compound & space group & system & method & remark & result \\
\hline
ordered Si$_{2.5}$Ge$_{0.5}$C$_{2}$ & No. 8 & - & r²SCAN & - & average DOS within approximately ±0.2 eV of the Fermi level 0.087 states/eV per atom \\
LaNiSnGe$_{2}$ & No. 107 & - & GGA-PBEsol & - & average DOS within approximately ±0.2 eV of the Fermi level 0.274 states/eV per atom \\
BaRuIrGe$_{2}$ & No. 119 & - & r²SCAN-L & - & average DOS within approximately ±0.2 eV of the Fermi level 0.419 states/eV per atom \\
Ti$_{4}$RuRh & No. 123 & - & OFR2 & - & average DOS within approximately ±0.2 eV of the Fermi level 0.744 states/eV per atom \\
CoPtCu & P4/nmm & - & GGA-PBEsol & - & average DOS within approximately ±0.2 eV of the Fermi level 0.740 states/eV per atom; spin polarization ratio near the Fermi energy -45.75 %; G$_{Hill}$ 93.70 GPa; modulus of elasticity (Hill average) 246.7 GPa; elastic tensor component C$_{11}$ 387.3 GPa; elastic tensor component C$_{12}$ 121.7 GPa \\
WMo$_{2}$ & No. 65 & - & mBEEF & - & average DOS within approximately ±0.2 eV of the Fermi level 0.498 states/eV per atom \\
LaPdZnGe$_{2}$ & No. 119 & - & WC & - & average DOS within approximately ±0.2 eV of the Fermi level 0.248 states/eV per atom \\
HfZrNi4B4 & Cmmm & +1.2% shear strain between [001] and [010] & GAM & - & average DOS within approximately ±0.2 eV of the Fermi level 0.538 states/eV per atom; strain energy E$_{s}$ 0.986 meV atom⁻¹; tangential stress 2.668 GPa \\
YAgGa$_{2}$Al & No. 119 & - & PBEsol+SOC & - & average DOS within approximately ±0.2 eV of the Fermi level 0.209 states/eV per atom \\
Mn$_{2}$Al & No. 139 & +1% biaxial strain in the (110) plane, other dimensions held & GGA-PBEsol & - & average DOS within approximately ±0.2 eV of the Fermi level 0.897 states/eV per atom; average Fermi velocity 2.140 10⁵ m/s; strain energy E$_{s}$ 3.700 meV atom⁻¹; mean in-plane stress (negative in compression) 5.064 GPa \\
CoNi$_{2}$InSb & No. 187 & - & LAK & - & average DOS within approximately ±0.2 eV of the Fermi level 0.844 states/eV per atom \\
BaFeRhO$_{6}$ & No. 149 & at 1.5 GPa & LDA & - & average DOS within approximately ±0.2 eV of the Fermi level 0.321 states/eV per atom; spin polarization ratio near the Fermi energy 25.98 %; largest single-site spin moment (m$_{max}$) 1.580 μB \\
Sc$_{2}$HfCu$_{2}$ & No. 164 & on the lattice of Sc2HfIr2 & HSE & - & average DOS within approximately ±0.2 eV of the Fermi level 0.445 states/eV per atom \\
V$_{2}$MoPd & No. 123 & (110)-oriented surface, 8.7 Å film & r²SCAN & - & average DOS within approximately ±0.2 eV of the Fermi level 0.875 states/eV per atom \\
U$_{2}$PN$_{2}$ & No. 164 & (11$\bar{2}$0)-oriented surface, 3.7 Å film & LDA+SOC & doubtful: the cells may be in different spin or electronic states, so their differences needn't come from the stated change & average DOS within approximately ±0.2 eV of the Fermi level 2.223 states/eV per atom; largest single-site spin moment (m$_{max}$) 0.949 μB; largest single-atom μ$_{orb}$ (magnitude) 1.694 μB \\
Hf$_{2}$ZrSe$_{3}$Te$_{3}$ & No. 156 & on the lattice of Hf2TiSe3Te3 & r²SCAN+D3(BJ) & - & average DOS within approximately ±0.2 eV of the Fermi level 0.198 states/eV per atom \\
LaNiAu$_{2}$ & No. 63 & (010)-oriented surface, 14.6 Å film & r²SCAN+rVV10 & - & average DOS within approximately ±0.2 eV of the Fermi level 0.569 states/eV per atom \\
MgCuLa & No. 189 & - & optB86b-vdW & - & average DOS within approximately ±0.2 eV of the Fermi level 0.859 states/eV per atom \\
Ca$_{4}$AgTiN$_{2}$ & No. 38 & - & r²SCAN & - & average DOS within approximately ±0.2 eV of the Fermi level 0.314 states/eV per atom; spin polarization ratio near the Fermi energy -10.20 %; largest single-site spin moment (m$_{max}$) 1.739 μB \\
Ba$_{2}$CoAuN & No. 123 & at 1.5 GPa & SOGGA & - & average DOS within approximately ±0.2 eV of the Fermi level 0.436 states/eV per atom \\
BaMg$_{2}$Cu$_{2}$ & No. 139 & - & r²SCAN & - & average DOS within approximately ±0.2 eV of the Fermi level 0.543 states/eV per atom \\
B$_{3}$GaP$_{4}$ & No. 156 & - & GGA-PBEsol & - & average DOS within approximately ±0.2 eV of the Fermi level 0.111 states/eV per atom \\
MgSc$_{3}$O & No. 65 & - & revTPSS & - & average DOS within approximately ±0.2 eV of the Fermi level 0.617 states/eV per atom \\
MgCu2ZnO4 & Pmm2 & - & rev-vdW-DF2 & - & average DOS within approximately ±0.2 eV of the Fermi level 0.335 states/eV per atom; spin polarization ratio near the Fermi energy -9.23 %; largest single-site spin moment (m$_{max}$) 0.307 μB \\